Ta2Be17 (R-3m, rhombohedral) was studied in r2SCAN, where its reflectance at 450 nm equals 50 %, its reflectance at 550 nm equals 48 %, its reflectance at 633 nm equals 50 % and its reflectance at 650 nm equals 51 %.